First-principles data

With DFT-r2SCAN, we obtain for Mg4Ge4Te3SSe4 in P1, triclinic (remark: doubtful) a mh* (harmonic average over directions) of 0.824 m_0. Calculations on CdHgCs2Br6 in P21/c, monoclinic with r²SCAN+rVV10 yield an avg. Bader charge (Cs) of 0.87 e, an avg. Bader charge (Hg) of 0.79 e, an avg. Bader charge (Cd) of 1.08 e and an avg. Bader charge (Br) of -0.60 e. With DFT-HSE06, we obtain for KGdCuS3 in Cmcm a computed Eg of 0.5 eV. Calculations on Ag3CuBa2O4 in C2/m, monoclinic (+2.4% biaxial strain in (001), no Poisson relaxation) with DFT-r2SCAN yield a computed minimum direct energy gap of 1.818 eV. Calculations on UHICl in R3m with r²SCAN+rVV10 yield a uranium 6d occupation number per atom of 1.9, a band center ε_6d − E_VBM of occupied U states of -4.69 eV, a uranium 5f occupation number per atom of 3.2, a band center ε_5f − E_VBM of occupied U states of -0.31 eV, a hydrogen 1s occupation number per atom of 1.1 and a band center ε_1s − E_VBM of occupied H states of -4.36 eV. Calculations on a F atom occupying an O lattice site (F_O) in Sr2OCN2 in R-3m, rhombohedral with r²SCAN with HSE06 band edges (remark: further charges may be stable) yield an unpaired-electron count n_unp at a net charge of +1 of 0.00 and an unpaired-electron count n_unp at a net charge of 0 of 1. With DFT-HSE06, we obtain for Na2Zn11Mo12O48 in P1 a magnetic moment of 0.0 Bohr magnetons per atom. Calculations on Ge2Po2TeS in Pm, monoclinic (superlattice with a 1 + 1 repeat) with OFR2 (remark: doubtful: it includes the strain energy of another functional's geometry) yield a heat of formation of 0.0 eV atom⁻¹.